monoclinic tungsten tantalum silicide (W3TaSi5) in Cm | PBEsol | cell volume V: 258.5 Å³ | number of formula units Z: 2
trigonal Al3In3N2Sb4 in P3m1 | r2SCAN | cell volume V (12 atoms): 301.9 Å³
WMn3B4 in Pmm2 | r2SCAN | cell volume V (8 atoms): 71.92 Å³
monoclinic AcBrN2Pu in P21/m | r2SCAN | cell volume V (10 atoms): 243.9 Å³
monoclinic Cd5SSeTe3 in Pm | r2SCAN | cell volume V (20 atoms): 637.3 Å³
monoclinic Al3BN6Sc2 in Cm | SevenNet-0 (machine-learned potential) | cell volume V: 259.0 Å³ | number of atoms in the cell: 24
triclinic calcium tantalum oxynitride (CaTaO2N) in P-1 | HSE06 | cell volume V: 131.6 Å³ | number of formula units Z: 2
MgZn2Be2Te5 in I-42d | r2SCAN+rVV10 | cell volume V: 2131 Å³ | number of atoms in the cell: 80
AsSeS in P3121 | r2SCAN | cell volume V (18 atoms): 541.6 Å³
monoclinic Ba-Al-In compound Ba3Al2In4 in C2/m | HSEsol | cell volume V: 561.2 Å³ | number of atoms in the cell: 18 | volume per atom: 31.18 Å³
tetragonal zinc yttrium scandium nitride (ZnY2ScN) in P4/mmm | r2SCAN | cell volume V (5 atoms): 100.3 Å³ | volume per atom: 20.06 Å³
Ta4GaB in P4/mcc | PBEsol | cell volume V: 179.2 Å³ | number of atoms in the cell: 12
orthorhombic Hg3SSe2TeZn in Amm2 | HSE06 | cell volume V: 455.2 Å³ | number of atoms in the cell: 16 | volume per atom: 28.45 Å³
tetragonal cadmium mercury zinc selenide (CdHgZn2Se4) in P-42m | r2SCAN | cell volume V: 206.2 Å³ | number of atoms in the cell: 8
monoclinic Hg8Mg2S7SeTe2 in C2 | r2SCAN | cell volume V: 1096 Å³ | number of formula units Z: 2 | volume per atom: 27.40 Å³
Sb2O2ClF in Cm | HSE06+D3 | cell volume V: 233.9 Å³ | number of formula units Z: 2 | volume per atom: 19.49 Å³
orthorhombic yttrium copper sulfide (Y4CuS3) in Cmmm | HSE06 | cell volume V (Z = 2): 343.7 Å³
Mg2AgAu3Hg10 in Cm | HSE06 | cell volume V: 734.0 Å³ | number of formula units Z: 2 | volume per atom: 22.94 Å³
tetragonal Ca-Mg-Y compound CaMgY2 in P4/mmm | r2SCAN | cell volume V: 131.1 Å³ | number of atoms in the cell: 4
Ga2AlPTe3 in Cm | MACE-MPA-0 (machine-learned potential) | cell volume V: 402.5 Å³ | number of formula units Z: 2
triclinic Ag5Br2Cl5 in P-1 | r2SCAN+rVV10 | cell volume V (12 atoms): 270.0 Å³ | volume per atom: 22.50 Å³
tetragonal Ta-Mo compound Ta6Mo in I4/mmm | EAM (force field) | cell volume V (Z = 2): 246.7 Å³ | volume per atom: 17.62 Å³
orthorhombic Y-Co-Al compound YCoAl2 in Cmcm | HSE12s | cell volume V (Z = 4): 278.6 Å³ | volume per atom: 17.42 Å³
cubic Mg-Ca compound Mg3Ca in Fm-3m | r2SCAN | cell volume V: 414.1 Å³ | number of formula units Z: 4 | volume per atom: 25.88 Å³